First-principles data

formula; symmetry; theory; largest principal value of the r2SCAN BTE lattice thermal conductivity tensor at 300 K [W m⁻¹ K⁻¹]
Cu₂AlBSe₄; I4̄, tetragonal; r2SCAN+rVV10; 5.80